Q: What does diffusion Monte Carlo on cohesion (with LDA's fixed nodes, against r²SCAN+rVV10) give for LiCa2C3H in P4/mbm, tetragonal?
A: The DMC correction to the cohesive energy is -0.24 eV atom⁻¹.

Q: What does diffusion Monte Carlo on cohesion (with LDA's fixed nodes, against r²SCAN+rVV10) give for AsS2 in P21, monoclinic?
A: The DMC correction to the cohesive energy is -0.23 eV atom⁻¹.